First-principles data

RuPt2NiGe4 (Pm, #6) was studied in DFT-PBEsol, where its unit cell volume equals 121.2 Å³, its number of atoms in the cell equals 8 and its volume per atom equals 15.15 Å³.
Within DFT-r2SCAN, SrGaSbO (P3m1) is found to have a unit cell volume of 94.60 Å³ and a number of atoms in the cell of 4.
Within r2SCAN+rVV10, SrLaInSeS3 (Pmc21) is found to have a unit cell volume (Z = 4) of 695.0 Å³.
Within DFT-r2SCAN, Pt3Ag2 (Cm) is found to have a unit cell volume of 317.8 Å³, a number of atoms in the cell of 20 and a volume per atom of 15.89 Å³.